Calculated properties

## Cd2MgTe3 (space group #9), magnesium vacancy, in the growth that favours it most
r2SCAN+rVV10 with HSE06 band edges results
remark: further charges may be stable
midgap formation energy: 1.24 eV

## I-42d CuAlS2(101) on I4mm BaSrTi2O6(100) [perovskite (110)]
r2SCAN+rVV10 with HSE06 band edges results
VBO (film − the substrate): 2.38 eV
CBO (film − the substrate): 2.21 eV

## Sr5Al2As6 (space group Pbam), at 600 K
r2SCAN+rVV10 results
cubic force at classical thermal amplitudes (% of harmonic): 26
percent 4-phonon contribution to τ⁻¹ of heat-carrying phonons: 10
Wigner coherence term as a percentage of total κL: 19

## Np2AsN2 (space group #164)
r2SCAN results
As 4p electron count per atom (filled states): 3.4
As 4p-band center vs. EF (occupied states): -1.99 eV
N 2p electron count per atom (filled states): 3.7
N 2p-band center vs. EF (occupied states): -3.46 eV

## RhRu2Y3 (space group #65)
r2SCAN results
Fermi-level DOS projected onto Y 4d orbitals (per eV per Y atom): 0.35
Fermi-level DOS projected onto Ru 4d orbitals (per eV per Ru atom): 0.51
Fermi-level DOS projected onto Rh 4d orbitals (per eV per Rh atom): 0.38

## PdRb3H5 (space group #127), conduction electrons
r2SCAN+SOC results
Seebeck coefficient at 600 K and a carrier concentration of 1e+18 cm⁻³: -726 uV/K
Seebeck coefficient at 600 K and a carrier concentration of 1e+19 cm⁻³: -528 uV/K
Seebeck coefficient at 600 K and a carrier concentration of 1e+20 cm⁻³: -334 uV/K
Seebeck coefficient at 600 K and a carrier concentration of 1e+21 cm⁻³: -154 uV/K

## SnZn3Ba2 (space group #25)
PET-OMat-S (machine-learned potential) results
cell volume per atom: 31.3 Å^3/atom

## PbNaRb3O4 (space group #14)
r2SCAN results
E above hull: 0.0 meV per atom
E_coh per atom: 3.33 eV per atom
density: 4.84 g/cc
formation energy per atom including spin-orbit coupling: -1.369 eV per atom

## Ba8AgAs5 (space group I-4)
r2SCAN+rVV10 results
E above hull: 0.0 meV per atom
E_coh per atom: 3.83 eV per atom
density: 5.32 g/cc

## AlB2-type NbB2 (space group P6/mmm)
PET-OMAD-S (machine-learned potential) results
formation energy from the elements: -0.78 eV per atom
measured: formation enthalpy -59 kcal/mol (298 K)

## Ni6Ti2Zr (space group #2)
r2SCAN results
Fermi-level DOS projected onto Zr 4d orbitals (per eV per Zr atom): 0.53
Fermi-level DOS projected onto Ti 3d orbitals (per eV per Ti atom): 0.72
Fermi-level DOS projected onto Ni 3d orbitals (per eV per Ni atom): 0.39

## AgBaSb (space group #194), conduction electrons
r2SCAN+SOC results
remark: The undoped crystal's own electrons and holes change the coefficient by 10 μV/K or more up to 10¹⁸ per cm³ at 300 K, up to 10¹⁹ at 600 K and up to 10²⁰ at 900 K, and the second set's often at heavier doping and lower temperature too. Those values, of which some even have their sign reversed, hang on the gap, and on giving electrons and holes the same relaxation time. r2SCAN usually makes a gap too narrow. HSE06 gives these bands a gap of 0.33 eV
maximum PF/τ at 300 K: 13 ×10¹⁰ W/(m K² s)
maximum PF/τ at 600 K: 37 ×10¹⁰ W/(m K² s)
maximum PF/τ at 900 K: 70 ×10¹⁰ W/(m K² s)

## CrFe3As4 (space group Pm)
r2SCAN results
formation energy from the elements: -0.13 eV per atom

## In2SrAs2O7 (space group #155)
r2SCAN shifted to the HSE06 gap results
RI (long-wavelength limit): 1.76
electronic dielectric constant: 3.11
refractive index at 589 nm: 1.80
long-wavelength birefringence: 0.067
birefringence at 589 nm: 0.076
V-number: 26

## Ac2La6O10NF (space group #6)
r2SCAN results
density: 7.18 g/cc
energy relative to competing phases: 20 meV per atom
E_coh per atom: 6.74 eV per atom

## NbTiHf (space group #12)
r2SCAN results
mean net atomic charge of Hf from Bader analysis: 0.56 e
mean net atomic charge of Ti from Bader analysis: 0.64 e
mean net atomic charge of Nb from Bader analysis: -1.19 e